Simulation summary

Crystal & Symmetry & Theory & Energy above the convex hull [meV per atom] & E$_{coh}$ [eV atom⁻¹] & Calculated density [g cm⁻³] & E$_{form}$ (SOC) [eV atom⁻¹] \\
\hline
Ca$_2$HgAsP & Cmc2$_1$, #36 & DFT (r2SCAN) & 17 & 3.19 & 5.23 & -1.030 \\